Compound; Symmetry; Method; Result
CsHP2MoO9; P21/c; DFT-r2SCAN; "cell volume V 873.7 Å³; number of formula units Z 4"
V₈WGe (vanadium tungsten germanide); P2/m; DFT-r2SCAN; cell volume V (Z = 1) 135.9 Å³